First-principles data

Task: estimate the PBEsol, harmonic result for hexagonal GeLaNi (#194).
Answer: ratio of the lowest phonon gap's upper edge to its lower (1 if there is no gap) by PBEsol 1.04, zero-point energy by PBEsol 24.4 meV per atom and vibrational entropy at 298 K by PBEsol 118.5 J/(mol K)

Task: estimate the PBEsol, quasi-harmonic to first order, at constant pressure result for hexagonal TaTi2 (#191).
Answer: heat capacity at constant pressure at 300 K by PBEsol 75.0 J/(mol K)

Q: What does PET-OMAD-S (machine-learned potential) give for Ta3V (Fm-3m)?
A: The mean linear thermal expansion coefficient at 300 K is 8.388 10⁻⁶/K, the mean Grüneisen parameter at 300 K is 1.784, the heat capacity at constant pressure at 300 K is 97.80 J/(mol K) and the entropy at 298.15 K is 160.84 J/(mol K).

Task: estimate the PET-OMAD, quasi-harmonic to first order, at constant pressure (on a structure that the potential relaxed and DFT didn't) result for monoclinic Co2Nb4O13 (#12).
Answer: heat capacity at constant pressure at 300 K by a learned potential 350 J/(mol K)